formula  symmetry  system  functional  remark  result
scheelite-type LuO<sub>4</sub>V  I4<sub>1</sub>/a  -3.6% biaxial strain parallel to (110)  MACE-MPA-0 (machine-learned potential)  -  energy relative to the unstrained cell 15.01 meV/atom; mean in-plane stress, positive in tension -5.255 GPa
Bi<sub>2</sub>GaInMg<sub>4</sub>N<sub>8</sub>  Pm  -  GGA-PBEsol  -  lowest optical phonon at the zone centre (negative if imaginary) 72.02 cm⁻¹
Im-3 IrP<sub>3</sub>(110)/Fm-3m Mg<sub>2</sub>Sn(110)  -  -  r2SCAN+rVV10 with HSE06 band edges  -  valence offset (film less substrate) 0.20 eV; conduction offset (film less substrate) 0.85 eV
AuO<sub>2</sub>Sc  R-3m  -  mTASK  -  mean electron effective mass 0.62 m_e
NiAs-type AlP  -  -  r²SCAN  -  absorption of a small sphere in water (400 to 700 nm) 5.1 μm²/μm³; absorption of a small sphere in water (700 to 1350 nm) 1.1 μm²/μm³
Ga8TeSe3S4  Pm  neutral Se vacancy (site 1 of 3), 32-atom cell, from the pure elements  HSE06+D3(BJ)  doubtful: it includes the strain energy of another functional's geometry  formation energy 3.54 eV
Be<sub>5</sub>MgS<sub>2</sub>Te<sub>4</sub>  P3m1  ε_[0001] = -3%, uniaxial  TPSSh  -  calculated smallest direct gap 1.915 eV; energy relative to the unstrained cell 8.088 meV/atom; uniaxial stress, positive in tension -3.985 GPa
film of Pm-3m SrHg(110) on Pm-3m Ca<sub>3</sub>PN(110)  -  -  r2SCAN+rVV10  -  shortest distance across 2.54 Å; interface dipole 1.88 eV
AlCuHfIr  F-43m  -  LDA  -  density of states within about 0.2 eV of the Fermi level 0.597 states/eV per atom; mean Fermi velocity 4.126 10⁵ m/s
Cu2CdSiS4  Pmn21  Li on Cd's site, in the growth that favours it most  r2SCAN with HSE06 band edges  -  formation energy with Fermi level at valence band top (charge 0) 0.82 eV; formation energy with Fermi level at valence band top (charge -1) 0.95 eV
AuGe<sub>4</sub>Rb<sub>3</sub>  Pmmn  In<sub>Ge</sub> defect, 4e position (0.25, 0.64, 0.17), grown under conditions most conducive to this defect  r2SCAN with HSE06 band edges  -  formation energy with Fermi level at valence band top (charge -1) 1.23 eV
Fe<sub>2</sub>Ir<sub>3</sub>  R-3m  -  r²SCAN  -  interband ε2 (0.5 eV) 125; interband ε2 (0.75 eV) 95; interband ε2 (1 eV) 61; interband ε2 (1.25 eV) 55; interband ε2 (1.5 eV) 43; interband ε2 (2 eV) 28
AuIn<sub>2</sub>La<sub>8</sub>  C2/m  -  r²SCAN  -  resistivity times mean free path along worst axis 39.8 ×10⁻¹⁶ Ω m²
GeLa<sub>4</sub>Te<sub>3</sub>  Cmmm  -  r2SCAN+rVV10  -  states at Fermi level with spin-orbit coupling 0.42 per eV per atom
GaMn<sub>5</sub>  Cmmm  -  r²SCAN  -  largest atomic moment 3.84 μB; magnetisation 0.00 T; size of the spin polarisation at Fermi level 0.00 %; lead of parallel spins over the best other order -144 meV per magnetic atom
Hf2FeCo  P4/mmm  -  r²SCAN  -  nearest neighbours (Hf–Co) 2.73 Å; nearest neighbours (Hf–Fe) 2.73 Å
Au<sub>2</sub>PSr<sub>8</sub>  P-1  -  r²SCAN  -  electrons outside the atoms per formula unit 0.33
CaGe  Cmcm  -  r²SCAN  -  electron phonon coupling lambda 0.27; three lowest branches share of lambda 33 %; superconducting temperature 0.00 K; superconducting temperature anisotropic 0.00 K; Sommerfeld coefficient with phonon enhancement 1.9 mJ/(K² mol of formula units); states of both spins at Fermi level 0.32 per eV per atom
Cl<sub>4</sub>SSm<sub>2</sub>  C2/c  -  r²SCAN  -  highest polar longitudinal frequency 328 cm-1
MgCo5MnO12  P1  -  r2SCAN+U+rVV10 shifted to the HSE06 gap  -  calculated onset above band gap 0.11 eV; onset of direct absorption at 10 per μm 2.67 eV; direct absorption at 589 nm 0.00 per μm; efficiency of an ideal solar cell 0.5 μm thick by direct absorption 10.8 %
CuKO  I4/mmm  -  r²SCAN  -  vibrational free energy (50 K) 44 meV/atom; vibrational free energy (100 K) 40 meV/atom; vibrational free energy (200 K) 23 meV/atom; vibrational free energy (298 K) -4 meV/atom; vibrational free energy (600 K) -126 meV/atom; vibrational free energy (1000 K) -346 meV/atom
CS<sub>4</sub>Se<sub>3</sub>Y<sub>8</sub>  R-3m  -  r²SCAN  metallic, and in good metals electrons carry most of the heat  bulk over shear modulus 1.60; longitudinal sound speed 5.67 km/s; transverse sound speed 3.31 km/s; mean sound speed 3.67 km/s; Debye temperature 392 K; minimum lattice thermal conductivity 0.88 W/(m K)
TlSe-type InGaTe2  I4/mcm  +2% biaxial strain in the (110) plane  r²SCAN  -  strain normal to the (110) plane -1.295 %
Ga<sub>4</sub>La<sub>3</sub>Pt<sub>7</sub>  C2/m  -  r²SCAN  -  mean Bader charge (La) 1.64 e; mean Bader charge (Pt) -0.98 e; mean Bader charge (Ga) 0.48 e